DFT results

Crystal & Functional & Remark & Result \\
\hline
NiAs/CdSe(10-10) Schottky contact & r2SCAN with HSE06 band edges & this method failed a lab check: a barrier's change between two contacts on one III–V crystal; this method failed a lab check: a barrier's change between two nitrides or other such compounds on Si or Ge & φ$_{Bn}$ 0.252 eV; φ$_{Bp}$ 1.16 eV \\
Nb$_3$Au(100) (Pm-3n)/La$_2$SiO$_5$(100) (P2$_1$/c) interface & r2SCAN+rVV10 with HSE06 band edges & this method failed a lab check: a barrier's change between two metals on one substrate & φ$_{Bn}$ 2.39 eV; φ$_{Bp}$ 3.86 eV \\
Ga(001) (Cmce)/Ga$_2$Te$_5$(101) (I4/m) interface & r2SCAN+rVV10 with HSE06 band edges & this method failed a lab check: a barrier's change between two metals on one substrate & φ$_{Bn}$ 0.60 eV; φ$_{Bp}$ 0.90 eV \\
Fm-3m Co(100) on I-42d AgAlS2(103) & r2SCAN+rVV10 with HSE06 band edges & this method failed a lab check: a barrier's change between two metals on one substrate & φ$_{Bn}$ 1.56 eV; φ$_{Bp}$ 1.63 eV \\
ErSi/Si(111) Schottky contact, with interfacial Ti & r2SCAN with HSE06 band edges & this method failed its lab check; 4f levels left out & φ$_{Bn}$ 0.41 eV; φ$_{Bp}$ 0.71 eV \\
Zr2Si on F-terminated diamond(001) & r2SCAN with HSE06 band edges & this method failed its lab check & φ$_{Bn}$ 0.45 eV; φ$_{Bp}$ 4.85 eV \\
Ti$_2$GaN(0001) (P6$_3$/mmc)/CaPdF$_6$(01-12) (R-3) interface & r2SCAN+rVV10 with HSE06 band edges & this method failed a lab check: a barrier's change between two metals on one substrate & φ$_{Bn}$ 1.25 eV; φ$_{Bp}$ 3.18 eV \\
YPt$_2$(100) (Fd-3m)/AgAuF$_4$(100) (I4/mcm) interface & r2SCAN+rVV10 with HSE06 band edges & this method failed a lab check: a barrier's change between two metals on one substrate & φ$_{Bn}$ 1.44 eV; φ$_{Bp}$ 0.86 eV \\
HfRh$_3$/6H-SiC(0001) Schottky contact & r2SCAN with HSE06 band edges & this method failed its lab check & φ$_{Bn}$ 1.15 eV; φ$_{Bp}$ 1.76 eV \\
Ti$_3$Rh$_5$/Si(110) Schottky contact & r2SCAN with HSE06 band edges & this method failed its lab check & φ$_{Bn}$ 0.63 eV; φ$_{Bp}$ 0.49 eV \\
TiPt3 on β-Ga2O3(100) & r2SCAN with HSE06 band edges & this method failed its lab check & φ$_{Bn}$ 0.65 eV; φ$_{Bp}$ 3.53 eV \\
WC(10-10) (P-6m2)/TeO$_2$(100) (P4$_1$2$_1$2) interface, coincidence cell 3 & r2SCAN+rVV10 with HSE06 band edges & this method failed a lab check: a barrier's change between two metals on one substrate & φ$_{Bn}$ 2.87 eV; φ$_{Bp}$ 1.26 eV \\
C49-TiSi2 on CdTe(001) & r2SCAN with HSE06 band edges & this method failed a lab check: a barrier's change between two contacts on one III–V crystal; this method failed a lab check: a barrier's change between two nitrides or other such compounds on Si or Ge & φ$_{Bn}$ 0.37 eV; φ$_{Bp}$ 0.87 eV \\
V$_2$Ga$_5$/O-terminated diamond(111) Schottky contact & r2SCAN with HSE06 band edges & this method failed its lab check & φ$_{Bn}$ 3.30 eV; φ$_{Bp}$ 2.00 eV \\
Nb$_3$Ge/4H-SiC(000-1) Schottky contact & r2SCAN with HSE06 band edges & this method failed its lab check & φ$_{Bn}$ 1.35 eV; φ$_{Bp}$ 1.79 eV \\
Zr$_{0.6}$Y$_{0.4}$O$_{1.8}$ deposited on 4H-SiC & r2SCAN with hybrid band edges & a learned potential made the glass; this method failed a lab check: barrier for electrons & CBO (insulator relative to the semiconductor) 0.368 eV \\